| Compound | Space group | System | Method | Remark | Result |
|---|---|---|---|---|---|
| Rh3NbTi4 | P4/mmm, #123 | - | r2SCAN meta-GGA | - | L* (CIELAB colour) 76; CIE a* 2; CIELAB yellow-blue coordinate b* 2; C*_ab 3 |
| Cd3PCl3 | Pnma | - | r2SCAN+rVV10 | - | energy offset between the first and second valence bands 0.01 eV |
| a-O62.5Al25Hf12.5 | - | aluminum-site ruthenium (Ru(Al)), mean over sites, Fermi level at the valence band's top, against hcp Ru and fcc Al | r2SCAN meta-GGA | the same calculation in HSE06 failed its lab check; a learned potential made the glass | E_f (q = +3) 4.58 eV; E_f (q = +2) 4.33 eV; E_f (q = +1) 5.14 eV; E_f (q = 0) 6.96 eV; E_f (q = -1) 9.72 eV |
| RuSnBaO5 | Pmma, #51 | - | r2SCAN meta-GGA | - | calculated density 6.97 g/cm^3; energy above the lowest-energy combination of other phases 130 meV atom⁻¹; atomisation energy per atom 5.08 eV/atom |